{"formula": "WSi2O6", "sg": "#15", "xc": "HSE06", "conventional cell volume (36 atoms) [Å³]": 407.2}
{"formula": "B3AlN4", "sg": "#8", "xc": "PBEsol", "unit cell volume (Z = 2) [Å³]": 117.2, "volume per atom [Å³]": 7.327}
{"formula": "In4GaAs4Sb", "sg": "#160", "xc": "PET-MAD-S 1.6 (machine-learned potential)", "volume of the conventional unit cell (hexagonal axes, 30 atoms) [Å³]": 855.3}
{"formula": "FeRhIrZn", "sg": "#216", "xc": "r2SCAN", "volume of the unit cell (16 atoms) [Å³]": 213.6}